When AlCuOSe (space group P4/nmm) is calculated with DFT (r2SCAN), the axial strain εa (%) at a volume strain of 1% is 0.29 and the percentage change in lattice constant c for a volume change of 1% is 0.42.
We ran DFT (r2SCAN) on Mg2Ge3O8 (space group C2/m) and found that its axial strain εa (%) at a volume strain of 1% is 0.39, its percentage b-axis strain at 1% volumetric strain is 0.28 and its percentage change in lattice constant c for a volume change of 1% is 0.28.
We ran r2SCAN+rVV10 on ordered W0.75Mo0.25S2 (space group P-6m2) and found that its axial strain εa (%) at a volume strain of 1% is 0.10 and its percentage change in lattice constant c for a volume change of 1% is 0.80.
We ran DFT (r2SCAN) on YSc2N3 (space group P-3m1) and found that its axial strain εa (%) at a volume strain of 1% is 0.34 and its percentage change in lattice constant c for a volume change of 1% is 0.32.
We ran DFT (r2SCAN) on Nb3S4 (space group P63/m) and found that its axial strain εa (%) at a volume strain of 1% is 0.44 and its percentage change in lattice constant c for a volume change of 1% is 0.12.
When VMg3O4 (space group Cmmm) is calculated with r2SCAN+U, the axial strain εa (%) at a volume strain of 1% is 0.31, the percentage b-axis strain at 1% volumetric strain is 0.34 and the percentage change in lattice constant c for a volume change of 1% is 0.35.